First-principles data

1. RhPd₂Be₃ (P4/mmm): DFT (r2SCAN) net magnetic moment per formula unit 0.00 μB
2. PbCuCoF₆ (C2/c): r2SCAN+U magnetic moment 0.00 μB per formula unit
3. LiCdGa (Pnma): DFT (PBEsol) total magnetic moment 0.00 μB per formula unit
4. SbNS₂Cl₆ (Immm): rev-vdW-DF2 net moment 0.00 μB/formula unit
5. YNi₂Si₂ (I4/mmm): DFT (r2SCAN) total magnetic moment 0.00 μB/formula unit
6. Lu2Co2O3Se2 (I4/mmm): DFT (PBEsol) (remark: not the ground state) total spin moment 4.65 μB/formula unit
7. NaCl-type tin monosulfide: DFT (r2SCAN) magnetic moment per formula unit 0.00 μB
8. Cd₂ZnTe₃ (Cc): r2SCAN+rVV10 net moment 0.00 μB per formula unit
9. VRe₂ (Fd3̄m): PBEsol+SOC (remark: doubtful; another spin order may be lower) net magnetic moment 0.74 μB per formula unit
10. Al₃SbTe₂Se (Cmc2₁): r2SCAN+rVV10 total spin moment 0.00 μB/formula unit
11. BaLaNiRuO₆ (I4̄): DFT (r2SCAN) (remark: other calculations of this phase find no net moment) net moment 5.0 μB/formula unit
12. (C₂H₅N₂S₂)(SCN) (P1): r2SCAN+D4 net magnetic moment 0.00 μB per formula unit